We ran PBEsol+DMFT on a Ti₄FeNi(010) slab (Cmmm) (thickness t = 14.3 Å) and found that its electronic specific heat coefficient Cel/T is 29.532 mJ/(mol K²).
We ran PBEsol+DMFT on 1T-niobium diselenide (NbSe2) (P-3m1) (+2.4% axial strain along [1-100] at fixed cross-section) and found that its electronic specific heat coefficient Cel/T is 5.373 mJ/(mol K²). Experimentally, unstrained NbSe2 (P63/mmc) has a Sommerfeld coefficient of 20.49 mJ/(mol K²).
We ran PBEsol+DMFT on a Ni₅As(110) slab (C2/m) (thickness t = 4.1 Å) and found that its electronic specific heat coefficient Cel/T is 65.70 mJ/(mol K²).
When HfVTi₂S₈ (P3m1) (with the lattice vectors of HfZrTi₂S₈) is calculated with PBEsol+DMFT, the electronic specific heat coefficient Cel/T is 45.54 mJ/(mol K²).
We ran PBEsol+DMFT on LaRu₂SiGeN (I4mm) and found that its electronic specific heat coefficient Cel/T is 4.782 mJ/(mol K²).
When Co₆Sn₅Al (Cmmm) is calculated with PBEsol+DMFT, the electronic specific heat coefficient Cel/T is 65.80 mJ/(mol K²).
When La₂TiZnTa₂O₂ (P-4m2) is calculated with PBEsol+DMFT, the electronic specific heat coefficient Cel/T is 26.248 mJ/(mol K²).
When CoIr₂Zn (P4mm) is calculated with PBEsol+DMFT, the electronic specific heat coefficient Cel/T is 16.720 mJ/(mol K²).
We ran PBEsol+DMFT on a Hf₂CoN₂(001) slab (I4/mmm) (thickness t = 5.8 Å) and found that its electronic specific heat coefficient Cel/T is 11.955 mJ/(mol K²).
We ran PBEsol+DMFT on Cs₂Rh₂NiS₄ (Fmmm) and found that its electronic specific heat coefficient Cel/T is 21.888 mJ/(mol K²).
We ran PBEsol+DMFT on CrV₂WN₄ (P-6m2) (uniaxial strain ε = +3% along [0001]) and found that its electronic specific heat coefficient Cel/T is 18.344 mJ/(mol K²).
We ran PBEsol+DMFT on NbPt (Pmma) (sheared by +4.5% between the [001] and [100] axes) and found that its electronic specific heat coefficient Cel/T is 4.250 mJ/(mol K²).
We ran PBEsol+DMFT on ZnZrPd₂ (P6₃/mmc) (with the lattice vectors of MgZrPd₂) and found that its electronic specific heat coefficient Cel/T is 5.548 mJ/(mol K²).
We ran PBEsol+DMFT on SiPd₂ (I4/mmm) and found that its electronic specific heat coefficient Cel/T is 2.070 mJ/(mol K²). When SiPd2 (P-62m) is measured, the Sommerfeld coefficient is 1.659 mJ/(mol K²) (low-temperature specific heat).
When a RuIrO₄(110) slab (I4₁md) (thickness t = 6.7 Å) is calculated with PBEsol+DMFT, the electronic specific heat coefficient Cel/T is 17.076 mJ/(mol K²).
When NbCo₅ (P-62m) (with the lattice vectors of MnCo₅) is calculated with PBEsol+DMFT, the electronic specific heat coefficient Cel/T is 36.726 mJ/(mol K²).